compound; symmetry; measured; theory; result
Sr2NiReO6; I4/m; -; r2SCAN+U+rVV10; "mass per unit volume 7.11 g/cm3; DOS at the Fermi level 0.391 per eV per atom"
rocksalt cobalt monoxide; Fm-3m; density = 6.44 g/cm³ (single crystal, 298 K), cohesive energy = 911.8 kJ/mol (298.15 K, atomisation enthalpy at 298 K); r2SCAN; "mass per unit volume 6.58 g/cm3; cohesive energy per atom 4.86 eV/atom"
SrAl2O4 (strontium monoaluminate); R-3; -; r2SCAN; "mass per unit volume 3.39 g/cm3; energy relative to competing phases 97 meV/atom; cohesive energy per atom 6.13 eV/atom"
NaC4N3; R-3c; -; r2SCAN; "mass per unit volume 1.68 g/cm3; energy relative to competing phases 322 meV/atom; cohesive energy per atom 5.60 eV/atom"
Eu3Ga2As4; C2/c; density = 6.327 g/cm³ (monoclinic, single crystal, 200 K, calculated from X-ray cell); PBE; "mass per unit volume 6.36 g/cm3; cohesive energy per atom 3.43 eV/atom; DOS at the Fermi level 0.18 per eV per atom"
Li2NiCoO4; Imma; -; r2SCAN+U; "mass per unit volume 4.99 g/cm3; energy relative to competing phases 12 meV/atom"
VNi2Be; P4/mmm; -; r2SCAN; "mass per unit volume 7.28 g/cm3; energy relative to competing phases 2 meV/atom; cohesive energy per atom 4.78 eV/atom; DOS at the Fermi level 0.57 per eV per atom"
Cs3NiO2(O2)2; P-1; -; r2SCAN+U; "mass per unit volume 4.04 g/cm3; energy relative to competing phases 17 meV/atom"